Computed values

| compound | space group | method | formation energy [eV per atom] | lab value |
|---|---|---|---|---|
| Cu5Ag2 | I4/mmm, no. 139 | hybrid DFT (HSE06) | 0.04 | - |
| BiSn4Au3Sr2 | P-4m2, no. 115 | DFT (r2SCAN) | -0.45 | - |
| ScYS | P4/nmm, no. 129 | DFT (r2SCAN) | -1.26 | - |
| Ti5P2Te4 | R-3m, no. 166 | r2SCAN+rVV10 | -1.02 | - |
| NiAlSi | P3m1 | DFT (r2SCAN) | -0.50 | - |
| Fe7Si | I4/mmm | DFT (r2SCAN) | -0.12 | - |
| NiCrSi2 | R3, no. 146 | DFT (r2SCAN) | -0.29 | - |
| tetragonal Mn2Sb | P4/nmm, no. 129 | revPBE+D3 | -0.04 | formation enthalpy = -7.8 kcal/mol (298 K) |